{"formula": "Li2Ba5Ga2P4H2S2", "sg": "Imm2, No. 44", "xc": "r2SCAN meta-GGA", "net magnetic moment [μB/formula unit]": 0.00}
{"formula": "Ag2ZrTe3", "sg": "C2/m, No. 12", "xc": "r2SCAN meta-GGA", "net magnetic moment [μB/formula unit]": 0.00}
{"formula": "Rb2MgSiTe4", "sg": "I-42m, No. 121", "xc": "r2SCAN meta-GGA", "net magnetic moment [μB/formula unit]": 0.00}
{"formula": "MnNi3N", "sg": "P4/mmm, No. 123", "xc": "DFT-LDA", "net magnetic moment [μB/formula unit]": 4.00}
{"formula": "ThPt", "sg": "Pm-3m, No. 221", "xc": "r2SCAN meta-GGA", "net magnetic moment [μB/formula unit]": 0.00}
{"formula": "ScMnGe", "sg": "P4/nmm, No. 129", "xc": "r2SCAN meta-GGA", "remark": "other calculations of this phase find no net moment", "net magnetic moment [μB/formula unit]": 3.75}
{"formula": "CsVSbI6", "sg": "P312, No. 149", "xc": "r²SCAN+U+rVV10", "net magnetic moment [μB/formula unit]": 0.00}
{"formula": "alpha-TiCl3", "sg": "R-3, No. 148", "xc": "DFT-LDA", "net magnetic moment [μB/formula unit]": 1.00}
{"formula": "CePuH2Br4", "sg": "P-6m2, No. 187", "xc": "r²SCAN+rVV10", "net magnetic moment [μB/formula unit]": 6.0}
{"formula": "SnSiSe4", "sg": "I-4, No. 82", "xc": "r2SCAN meta-GGA", "net magnetic moment [μB/formula unit]": 0.00}
{"formula": "Ho2Sb5", "sg": "P21/m, No. 11", "xc": "r²SCAN+rVV10", "remark": "4f moments left out", "net magnetic moment [μB/formula unit]": 0.00}
{"formula": "MnPtSe2", "sg": "Pmma, No. 51", "xc": "HSE06 hybrid DFT", "remark": "another spin order may be lower", "net magnetic moment [μB/formula unit]": 4.19}
{"formula": "CoCr5O9", "sg": "P-1, No. 2", "xc": "r²SCANh", "net magnetic moment [μB/formula unit]": 0.00}
{"formula": "Rb2MnCl5Br", "sg": "I4mm, No. 107", "xc": "DFT (PBEsol)", "remark": "other calculations of this phase find no net moment", "net magnetic moment [μB/formula unit]": 3.00}
{"formula": "CrPt2", "sg": "Cm, No. 8", "xc": "DFT (PBEsol)", "remark": "doubtful", "net magnetic moment [μB/formula unit]": 0.23}
{"formula": "W4Mn3", "sg": "R-3m", "xc": "r2SCAN meta-GGA", "remark": "doubtful; another spin order may be lower", "net magnetic moment [μB/formula unit]": 2.85}
{"formula": "CuZnSe2", "sg": "P3m1, No. 156", "xc": "r2SCAN meta-GGA", "net magnetic moment [μB/formula unit]": 0.00}
{"formula": "MnTl3", "sg": "P42/mnm, No. 136", "xc": "r2SCAN meta-GGA", "net magnetic moment [μB/formula unit]": 0.00}
{"formula": "BaZrOs3PtAl3", "sg": "Pmmn, No. 59", "xc": "r2SCAN meta-GGA", "net magnetic moment [μB/formula unit]": 0.00}
{"formula": "TaRu16Si15", "sg": "Fm-3m, No. 225", "xc": "r2SCAN meta-GGA", "net magnetic moment [μB/formula unit]": 0.00}
{"formula": "CoRh2Pt", "sg": "I-4m2, No. 119", "xc": "SCAN", "net magnetic moment [μB/formula unit]": 2.69}
{"formula": "Cs4UO5", "sg": "I4", "xc": "r²SCAN+rVV10", "net magnetic moment [μB/formula unit]": 0.00}
{"formula": "ZrTaRu2", "sg": "Fm-3m, No. 225", "xc": "r2SCAN meta-GGA", "remark": "the magnetic order is undecided", "net magnetic moment [μB/formula unit]": 0.33}
{"formula": "CoPdAg2In", "sg": "P3m1, No. 156", "xc": "DFT-LDA", "remark": "another spin order may be lower", "net magnetic moment [μB/formula unit]": 1.74}